Calculated properties

[r2SCAN+U] orthorhombic Cr2 Fe1 Ir1 O8 (#65): plasma energy ħω_p = 2.31 eV, r.m.s. Fermi speed = 2.18 ×10⁵ m/s, bulk resistivity × electron mean free path = 22.0 ×10⁻¹⁶ Ω m², lowest Drude plasma frequency = 2.02 eV, maximum plasma frequency = 2.79 eV, resistivity scaling figure of merit ρλ for the best axis = 15.8 ×10⁻¹⁶ Ω m²
[r2SCAN+rVV10] Pb(001) on B-ended TiB2(0001) (aluminium diboride structure): work of separation = 2.12 J/m², interfacial work of adhesion (bounded above by 2γ of the metal) = 0.93 J/m², equilibrium contact angle = 0 degrees, equilibrium interfacial distance d0 = 2.29 Å
[HSE06] rhombohedral Ge7 Sb1 (#160) (remark: doubtful: the cell is unstable against strain in DFT): bulk modulus = 77 GPa
[PBEsol] tetragonal Pt8 Zr1 (#139): bulk modulus = 268 GPa